Computed values

[r2SCAN] rhombohedral Au2SiSb [R-3m, rhombohedral]: orbital-resolved DOS at E_F for Au 5d (eV⁻¹ per Au atom) = 0.10, orbital-resolved DOS at E_F for Si 3p (eV⁻¹ per Si atom) = 0.50, orbital-resolved DOS at E_F for Sb 5s (eV⁻¹ per Sb atom) = 0.027, orbital-resolved DOS at E_F for Sb 5p (eV⁻¹ per Sb atom) = 0.51
[PBEsol] orthorhombic InYSe3 [Pnma, orthorhombic]: frequency of the lowest Γ-point optical mode (negative values denote imaginary frequencies) = -45.18 cm^-1
[PBEsol] C54 titanium digermanide [Fddd, orthorhombic], ε_[010] = +3%, uniaxial: density of states within about 0.2 eV of the Fermi energy = 0.370 states/eV per atom, E(ε) − E(0) = 9.261 meV/atom, longitudinal stress in uniaxial tension (+) or compression (−) = 6.558 GPa
[r2SCAN+rVV10] monoclinic C9H11NO5S [P21, monoclinic]: volume = 9 Å³/atom
[HSE06 + SOC] rhombohedral YOF [R-3m], holes: Seebeck coefficient at room temperature and a carrier concentration of 1e+18 cm⁻³ = 723 μV K⁻¹, Seebeck coefficient at room temperature and a carrier concentration of 1e+19 cm⁻³ = 524 μV K⁻¹, Seebeck coefficient at room temperature and a carrier concentration of 1e+20 cm⁻³ = 326 μV K⁻¹, Seebeck coefficient at room temperature and a carrier concentration of 1e+21 cm⁻³ = 131 μV K⁻¹
[PBEsol + SOC] Ni3Sn4 [R-3m]: λ_e-ph = 0.23, share of the total EPC constant due to the three lowest-frequency phonon branches = 23 %, superconducting T_c = 0.00 K, anisotropic superconducting transition temperature = 0.00 K, electronic heat capacity coefficient renormalised by electron-phonon coupling = 7.4 mJ/(K² mol of formula units), Fermi-level density of states g(E_F) summed over spin = 0.36 per eV per atom
[r2SCAN + SOC] monoclinic Y2Si2O7 (yttrium disilicate) [P21/m, monoclinic], positive charge carriers (holes) (remark: The holes are so heavy that they may hop rather than move in bands, which the calculation assumes): Seebeck coefficient at room temperature and a carrier concentration of 1e+18 cm⁻³ = 726 μV K⁻¹, Seebeck coefficient at room temperature and a carrier concentration of 1e+19 cm⁻³ = 528 μV K⁻¹, Seebeck coefficient at room temperature and a carrier concentration of 1e+20 cm⁻³ = 331 μV K⁻¹, Seebeck coefficient at room temperature and a carrier concentration of 1e+21 cm⁻³ = 142 μV K⁻¹
[r2SCAN] cubic Bi4Ge3O12 (bismuth germanate) [I-43d, cubic]: band-gap shift per unit pressure = 21.6 meV/GPa, computed band gap volume deformation potential = -1.24 eV, computed slope of the minimum direct gap vs. ln(V/V_0) = -1.13 eV, bulk modulus = 57.4 GPa
[DD-RSH-CAM] 1T-hafnium diselenide [P-3m1, trigonal], F atom occupying a Se lattice site: (0/1+) level relative to the valence band maximum = 1.25 eV, (0/1+) level's depth below the conduction band minimum = 0.01 eV
[r2SCAN+rVV10] monoclinic Bi3Sn2Au4 [C2/m, monoclinic]: volume = 25 Å³/atom
[r2SCAN] tetragonal YbTl2P4O12 [I-4, tetragonal]: avg. Bader charge (Tl) = 0.81 e, avg. Bader charge (Yb) = 1.80 e, avg. Bader charge (P) = 3.85 e, avg. Bader charge (O) = -1.57 e
[the study of adsorption in HSE06+D4 (starting from r2SCAN's structures)] (10-14) rhombohedral HfThN2 surface [R-3m, rhombohedral]: ΔE_ads of H (HSE06-D4) = -0.79 eV, ΔE_ads of S (HSE06-D4) = -2.45 eV, hydrogen adsorption energy minus sulfur adsorption energy using HSE06 with the D4 dispersion correction = 1.66 eV
[r2SCAN] pyrochlore Os2Hg2O7: avg. Bader charge (Hg) = 1.11 e, avg. Bader charge (Os) = 2.42 e, avg. Bader charge (O) = -1.01 e
[r2SCAN+rVV10] orthorhombic PdNbTe5 [Pnma, orthorhombic]: magnitude of the Nb quadrupole coupling constant = 36.5 MHz, frequency of the uppermost Nb NQR line = 6.07 MHz
[r2SCAN+U] Li2CaNpF8 [C2]: average Bader volume per Li atom = 3.1 Å³, average Bader volume per Ca atom = 11.2 Å³, average Bader volume per Np atom = 15.1 Å³, average Bader volume per F atom = 14.4 Å³
[r2SCAN+rVV10] monoclinic Ir2RuLa6Cl3 [C2/m, monoclinic], 99Ru Mössbauer parameters: δ(Ru) relative to metallic Ru = 0.53 mm/s, Mössbauer quadrupole coupling of ruthenium = -0.55 mm/s, electric field gradient V_zz at Ru = -7.08 ×10²¹ V/m², η_Q(Ru) = 0.09